Calculated properties

According to r2SCAN, ordered OsSi₀.₇₅Ge₀.₂₅ (space group R3, No. 146) has an E_f of -0.24 eV per atom.